- CsYZnSe3 (space group Cmcm): r2SCAN+rVV10 and r2SCAN electron Frohlich coupling 2.11, electron polaron binding 49 meV, electron polaron mass 1.0 m_e, hole Frohlich coupling 2.22, hole polaron binding 52 meV, hole polaron mass 1.1 m_e
- Al2HgS4 (space group Fd-3m): r²SCAN electron Frohlich coupling 0.573, electron polaron binding 22 meV, electron polaron mass 0.17 m_e, hole Frohlich coupling 1.50, hole polaron binding 59 meV, mean longitudinal polar phonon 39 meV
- Ag2AuAlF6 (space group C2/m): r²SCAN electron Frohlich coupling 3.07, electron polaron binding 116 meV, electron polaron mass 2.2 m_e, hole Frohlich coupling 5.25, hole polaron binding 209 meV, mean longitudinal polar phonon 38 meV
- BeCdO2 (space group Pna21): r²SCAN electron Frohlich coupling 1.18, electron polaron binding 85 meV, electron polaron mass 0.42 m_e, hole Frohlich coupling 3.06, hole polaron binding 228 meV, hole polaron mass 4.5 m_e